{"compound": "C12H22Au2Cl6F4P2", "space_group": "C2/m, no. 12", "method": "r²SCAN+rVV10", "elastic constant (C11) [GPa]": 21.2, "elastic constant (C12) [GPa]": 6.3, "elastic constant (C13) [GPa]": 11.5, "elastic constant (C22) [GPa]": 23.2, "elastic constant (C23) [GPa]": 5.6, "elastic constant (C33) [GPa]": 20.6}
{"compound": "Y4AuGa12", "space_group": "Im-3m, no. 229", "method": "r²SCAN", "elastic constant (C11) [GPa]": 144, "elastic constant (C12) [GPa]": 53.8, "elastic constant (C44) [GPa]": 55.2}
{"compound": "Ca5Au2In", "space_group": "I4/mcm", "method": "r²SCAN", "elastic constant (C11) [GPa]": 55.8, "elastic constant (C12) [GPa]": 33.6, "elastic constant (C13) [GPa]": 27.3, "elastic constant (C33) [GPa]": 49.8, "elastic constant (C44) [GPa]": 19.3, "elastic constant (C66) [GPa]": 26.3}
{"compound": "Pt2Zn13", "space_group": "P-1, no. 2", "method": "r²SCAN", "elastic constant (C44) [GPa]": 46.5, "elastic constant (C55) [GPa]": 35.4, "elastic constant (C66) [GPa]": 31.4, "elastic constant (C14) [GPa]": 3.3, "elastic constant (C15) [GPa]": -6.0, "elastic constant (C16) [GPa]": 12.1}
{"compound": "Ca2FeGaO5", "space_group": "Pnma", "method": "r²SCAN+U", "elastic constant (C44) [GPa]": 72.6, "elastic constant (C55) [GPa]": 59.5, "elastic constant (C66) [GPa]": 67.8}
{"compound": "CaIn2SnTe4", "space_group": "P2/m, no. 10", "method": "r²SCAN+rVV10", "elastic constant (C11) [GPa]": 63.6, "elastic constant (C12) [GPa]": 33.6, "elastic constant (C13) [GPa]": 37.0, "elastic constant (C22) [GPa]": 64.0, "elastic constant (C23) [GPa]": 34.8, "elastic constant (C33) [GPa]": 65.6}
{"compound": "LaZnAl3", "space_group": "I4mm, no. 107", "method": "r²SCAN", "elastic constant (C11) [GPa]": 131, "elastic constant (C12) [GPa]": 41.3, "elastic constant (C13) [GPa]": 52.4, "elastic constant (C33) [GPa]": 141, "elastic constant (C44) [GPa]": 60.1, "elastic constant (C66) [GPa]": 58.3}
{"compound": "Ag3Sb3O6(PO4)2", "space_group": "P2_1/c, no. 14", "method": "r²SCAN", "elastic constant (C11) [GPa]": 238, "elastic constant (C12) [GPa]": 33.6, "elastic constant (C13) [GPa]": 71.1, "elastic constant (C22) [GPa]": 220, "elastic constant (C23) [GPa]": 88.8, "elastic constant (C33) [GPa]": 213}
{"compound": "CHKN2", "space_group": "P2_12_12_1, no. 19", "method": "r²SCAN+rVV10", "elastic constant (C44) [GPa]": 1.3, "elastic constant (C55) [GPa]": 7.3, "elastic constant (C66) [GPa]": 6.2}
{"compound": "LaFe2AsN", "space_group": "Cmcm, no. 63", "method": "r²SCAN", "elastic constant (C11) [GPa]": 193, "elastic constant (C12) [GPa]": 96.0, "elastic constant (C13) [GPa]": 92.8, "elastic constant (C22) [GPa]": 257, "elastic constant (C23) [GPa]": 60.8, "elastic constant (C33) [GPa]": 175}
{"compound": "CaRhIrGa2", "space_group": "I-4m2, no. 119", "method": "r²SCAN", "elastic constant (C11) [GPa]": 177, "elastic constant (C12) [GPa]": 73.1, "elastic constant (C13) [GPa]": 82.6, "elastic constant (C33) [GPa]": 150, "elastic constant (C44) [GPa]": 36.9, "elastic constant (C66) [GPa]": 64.2}
{"compound": "La6P5F", "space_group": "C2/m, no. 12", "method": "r²SCAN+rVV10", "elastic constant (C11) [GPa]": 126, "elastic constant (C12) [GPa]": 38.9, "elastic constant (C13) [GPa]": 50.7, "elastic constant (C22) [GPa]": 127, "elastic constant (C23) [GPa]": 51.1, "elastic constant (C33) [GPa]": 115}
{"compound": "hexagonal RhB", "method": "r²SCAN", "elastic constant (C11) [GPa]": 456, "elastic constant (C12) [GPa]": 219, "elastic constant (C13) [GPa]": 251, "elastic constant (C33) [GPa]": 327, "elastic constant (C44) [GPa]": 162}
{"compound": "NbPdZn", "space_group": "Cmcm, no. 63", "method": "r²SCAN", "elastic constant (C11) [GPa]": 211, "elastic constant (C12) [GPa]": 146, "elastic constant (C13) [GPa]": 146, "elastic constant (C22) [GPa]": 241, "elastic constant (C23) [GPa]": 84.7, "elastic constant (C33) [GPa]": 268}
{"compound": "Ga2S3", "space_group": "Cm", "method": "r²SCAN+rVV10", "elastic constant (C11) [GPa]": 29.2, "elastic constant (C12) [GPa]": 18.5, "elastic constant (C13) [GPa]": 18.3, "elastic constant (C22) [GPa]": 107, "elastic constant (C23) [GPa]": 10.8, "elastic constant (C33) [GPa]": 60.2}
{"compound": "Pr3Si6N11", "space_group": "P4bm", "method": "r²SCAN", "elastic constant (C11) [GPa]": 314, "elastic constant (C12) [GPa]": 133, "elastic constant (C13) [GPa]": 73.1, "elastic constant (C33) [GPa]": 293, "elastic constant (C44) [GPa]": 95.3, "elastic constant (C66) [GPa]": 146}